Compound	Symmetry	Theory	Remark	Result
ZnAl₂B₆	#194	TM	-	cell volume V 152.7 Å³; number of atoms in the cell 18; volume per atom 8.482 Å³
MgZn3Te4	Amm2	PBEsol	-	cell volume V 467.7 Å³; number of atoms in the cell 16
L12 Fe3Pt	Pm-3m	HSE06	-	cell volume V (Z = 1) 54.00 Å³
rubidium hydroxide (RbOH)	#36	r2SCAN+rVV10	-	cell volume V (Z = 4) 182.5 Å³
SiC₅	#156	r2SCAN	-	cell volume V (Z = 1) 43.41 Å³; volume per atom 7.236 Å³
NiAs-type vanadium monotelluride	#194	r2SCAN	-	cell volume V (Z = 2) 92.40 Å³; volume per atom 23.10 Å³
Cd₂Mn₃Te₅	#8	r2SCAN+rVV10	-	cell volume V (Z = 2) 581.4 Å³; volume per atom 29.07 Å³
Cs₂NaMoF₆	#225	PBEsol	-	cell volume V 681.4 Å³; number of atoms in the cell 40
ScTa₅	#65	PBEsol	-	cell volume V 218.6 Å³; number of formula units Z 2; volume per atom 18.22 Å³
hcp Mn	P63/mmc	MACE-MPA-0 (machine-learned potential)	-	cell volume V (2 atoms) 21.99 Å³
V₂MoAl	#71	HISS	doubtful: it relaxed to a cell whose proportions differ from the given one's by over 8%	cell volume V 111.0 Å³; number of atoms in the cell 8; volume per atom 13.88 Å³
YbInGa	#186	BEEF-vdW	-	cell volume V 147.5 Å³; number of formula units Z 2
TaCr₄NbC₆	#47	PBEsol	-	cell volume V (12 atoms) 111.9 Å³
SnHg₂ZnTe₄	#115	r2SCAN	-	cell volume V 287.6 Å³; number of formula units Z 1; volume per atom 35.95 Å³
BaRaPd₂O₆	#156	HSE06	-	cell volume V 154.9 Å³; number of atoms in the cell 10
DyIrSi	#62	r2SCAN	-	cell volume V (12 atoms) 213.4 Å³
Ga₂Sn₂Bi	#139	MACE-MPA-0 (machine-learned potential)	-	cell volume V 261.3 Å³; number of atoms in the cell 10; volume per atom 26.13 Å³
Sc₃SnB₅	#187	PBE	-	cell volume V 221.9 Å³; number of atoms in the cell 18
Au₃CuAg₂	#12	EAM (force field)	-	cell volume V 192.7 Å³; number of atoms in the cell 12
LuIrAl	P-62m	PET-OMAD-S (machine-learned potential)	-	cell volume V 161.2 Å³; number of formula units Z 3
Co₅GeSi₄	#83	r2SCAN+rVV10	-	cell volume V 106.8 Å³; number of formula units Z 1; volume per atom 10.68 Å³
HfV2H	P63/mmc	PBE	-	cell volume V 209.4 Å³; number of atoms in the cell 16
Fr₂LuAgBr₆	#225	r2SCAN+SOC	-	cell volume V 1410 Å³; number of formula units Z 4
HfMoN₂	#62	r2SCAN	-	cell volume V 173.4 Å³; number of atoms in the cell 16; volume per atom 10.84 Å³
LiMnN₂	#194	r2SCAN	-	cell volume V (Z = 2) 63.20 Å³
Mg2C3	Pnnm	r2SCAN	-	cell volume V 125.3 Å³; number of atoms in the cell 10
V₃Cu	#65	PET-OMAD-S (machine-learned potential)	-	cell volume V 99.81 Å³; number of formula units Z 2
SrAuP	#187	r2SCAN	-	cell volume V 208.3 Å³; number of formula units Z 3; volume per atom 23.14 Å³
Ru₂O₂(SO₄)	#14	r2SCAN+U	-	cell volume V (Z = 4) 391.0 Å³
Rh3Te	I4/mmm	PBEsol	-	cell volume V 292.2 Å³; number of formula units Z 4
Cs₂PdTe	#63	HSE06	-	cell volume V 642.2 Å³; number of formula units Z 4
FePdPt2Ni4	P-4m2	CHGNet 0.3.0 (machine-learned potential)	-	cell volume V 204.9 Å³; number of atoms in the cell 16